Computed values

When ZnSnSCl₂ (#63) (+1.6% axial strain in the [001] direction) is calculated with r2SCAN+rVV10, the longest center-to-vertex distance in the Sn coordination polyhedron is 2.847 Å and the average Poisson strain is -0.506 %. When CaRhGa (#62) is calculated with DFT (r2SCAN), the 4d orbital population per Rh atom (occupied states) is 8.6, the centroid of the occupied Rh 4d PDOS (EF = 0) is -2.27 eV, the 4s orbital population per Ga atom (occupied states) is 1.4, the centroid of the occupied Ga 4s PDOS (EF = 0) is -6.61 eV, the 4p orbital population per Ga atom (occupied states) is 2.4 and the centroid of the occupied Ga 4p PDOS (EF = 0) is -2.62 eV.